Calculated properties

compound & space group & case & functional & result \\
\hline
PtP$_2$O$_6$ & Pmna & substitutional chlorine on the oxygen site ($\mathrm{Cl_{O}}$), Wyckoff site 8i, x = 0.11, y = 0.26, z = 0.83 & r²SCAN with HSE06 band edges & E$_{ZPL}$ (hole capture, initial charge 0) 2.20 eV; relaxation energy E$_{rel}$ (hole capture, initial charge 0) 1.51 eV; mean phonon energy of the q → q + 1 hole-capture transition with q = 0 36 meV; HR factor S, lower limit (h⁺ capture, charge state 0) 41.6; classical activation barrier to radiationless hole capture at a centre of charge 0 0.08 eV \\
GaRu$_4$Zr$_3$ & R$\bar{3}$m & neutral gallium-on-ruthenium antisite defect ($\mathrm{Ga_{Ru}}$) (14-fold site), 32 atoms/cell & DFT (r2SCAN) & density of states within about 0.4 eV of the Fermi energy 0.328 states/eV per atom \\
TaTi$_2$Hf$_3$N$_6$ & C2/m & (010) face, 9.3 Å slab & DFT-PBEsol & WF 3.3 eV \\
Cu$_4$ZrLi & F$\bar{4}$3m & - & DFT-PBEsol & ΔE$_f$ -0.1 eV per atom \\
RhSrGeN & P4/nmm & - & DFT (r2SCAN) & number of electrons in occupied 4d states per Rh atom 8.5; Rh 4d-band center vs. E$_F$ (occupied states) -2.79 eV; number of electrons in occupied 4s states per Ge atom 1.2; Ge 4s-band center vs. E$_F$ (occupied states) -9.49 eV; number of electrons in occupied 4p states per Ge atom 2.3; Ge 4p-band center vs. E$_F$ (occupied states) -4.06 eV \\
Pd(001) on LiGaO2(010) (β-NaFeO2 structure) & - & - & r²SCAN+rVV10 with HSE06 band edges & E$_c$ − E$_F$ at the interface 2.13 eV \\
Sn$_2$Ga$_2$MgBa & P$\bar{3}$m1 & - & DFT (r2SCAN) & K$_0$ 40 GPa \\
SrGe$_2$Bi & P4/mmm & - & DFT (r2SCAN) & ΔE$_f$ -0.2 eV per atom \\
SbS$_2$ & C2/m & - & HSE06+D3(BJ) & theoretical electronic band gap 1.1 eV \\
ZrY$_2$CaN$_4$ & P2/m & - & DFT (r2SCAN) & atomic volume 14 Å^3/atom \\
K2EuSi4O10F & P21/m & - & hybrid DFT (HSE06) & theoretical electronic band gap 4.2 eV \\
Mn$_4$TaMg & F$\bar{4}$3m & - & DFT (r2SCAN) & main component V$_{zz}$ of the EFG tensor at Mg -0.08 ×10²¹ V/m²; EFG asymmetry parameter η at the Mg site 0.00; size of the Mg NMR quadrupolar coupling C$_Q$ 0.371 MHz; position of the highest-frequency peak in the magnesium NQR spectrum 0.111 MHz; main component V$_{zz}$ of the EFG tensor at Ta -6.10 ×10²¹ V/m²; EFG asymmetry parameter η at the Ta site 0.00 \\
PaInTl$_2$Te$_4$ & P2/m & - & r²SCAN+rVV10 & ΔE$_f$ -0.6 eV per atom \\
Sc2MnGeO6 & R3 & - & DFT (r2SCAN) & ΔE$_f$ -2.9 eV per atom \\
Zn$_2$RuLa$_8$ & C2/m & - & DFT (r2SCAN) & elastic modulus c$_{44}$ 15.6 GPa; elastic modulus c$_{55}$ 11.5 GPa; elastic modulus c$_{66}$ 21.5 GPa; elastic modulus c$_{15}$ -6.9 GPa; elastic modulus c$_{25}$ -2.2 GPa; elastic modulus c$_{35}$ -3.4 GPa \\
GaMgKF$_6$ & Imma & - & DFT (r2SCAN) & number of electrons in occupied 3p states per K atom 6.0; occupied K 3p band centre relative to the VBM -10.31 eV; number of electrons in occupied 4s states per Ga atom 0.4; occupied Ga 4s band centre relative to the VBM -5.36 eV; number of electrons in occupied 4p states per Ga atom 0.6; occupied Ga 4p band centre relative to the VBM -3.23 eV \\